DFT results

HSE06 predicts that tetragonal TiTa₄Re₅ in P4/mmm has a unit cell volume (Z = 1) of 158.8 Å³.